Simulation summary

Crystal; Space group; Theory; Energy at which direct absorption first reaches 1 per micrometre [eV]; Calculated blueshift of the absorption onset from the bandgap [eV]; Energy at which direct absorption first reaches 10 per micrometre [eV]; Absorption coefficient at 589 nm from direct transitions [per μm]; Photovoltaic efficiency limit of a 0.5 μm film from direct optical transitions [%]
C2H8Cl2CuN4; C2/c, No. 15; r2SCAN+rVV10 shifted to the HSE06 gap; 3.08; 0.01; 3.08; 0.00; 2.7
C16H20N6O8Zn; P-1; r2SCAN+rVV10 shifted to the HSE06 gap; 3.17; 0.05; 3.29; 0.00; 3.0
Ga2S3; I4_1md, No. 109; r2SCAN+rVV10 shifted to the HSE06 gap; 3.80; 0.05; 4.51; 0.00; 0.3
Rb2LiGa3F12; R-3m; r2SCAN shifted to the HSE06 gap; 8.18; 0.33; 8.98; 0.00; 0.0
C8H8ClCuN2; P-1, No. 2; r2SCAN+rVV10 shifted to the HSE06 gap; 4.48; 0.13; 4.68; 0.00; 0.0
K3PaNb2O9; P-3m1, No. 164; r2SCAN shifted to the HSE06 gap; 3.88; 0.22; 4.68; 0.00; 0.1
CsInGeCl6; P312, No. 149; r2SCAN+rVV10 shifted to the HSE06 gap; 4.16; 0.22; 5.15; 0.00; 0.0
SrZnMnF6; P312, No. 149; r2SCAN+U shifted to the HSE06 gap; 6.89; 2.13; 8.58; 0.00; 0.0
PdC6N4H8Cl2; P-1, No. 2; r2SCAN+rVV10 shifted to the HSE06 gap; 4.07; 0.35; 5.69; 0.00; 0.1
CsYTe3O8; R-3, No. 148; r2SCAN shifted to the HSE06 gap; 4.73; 0.06; 4.86; 0.00; 0.0
C9H14N2O7; P2_1, No. 4; r2SCAN+rVV10 shifted to the HSE06 gap; 4.80; 0.05; 4.88; 0.00; 0.0
Rb2MnS2; Ibam, No. 72; r2SCAN+rVV10 shifted to the HSE06 gap; 3.68; 0.23; 4.05; 0.00; 0.6
CsPdScCl6; P312, No. 149; r2SCAN+rVV10 shifted to the HSE06 gap; 3.51; 0.87; 3.64; 0.00; 0.9
(NH4)2Cu3(PO3F)4; P2_1/c, No. 14; r2SCAN+rVV10 shifted to the HSE06 gap; 4.16; 0.00; 4.16; 0.00; 0.0
Li(N2H4)2(BH4); Pca2_1, No. 29; r2SCAN+rVV10 shifted to the HSE06 gap; 7.28; 0.13; 7.54; 0.00; 0.0
brownmillerite Ca2FeGaO5; -; r2SCAN+U shifted to the HSE06 gap; 3.57; 0.29; 4.61; 0.00; 1.3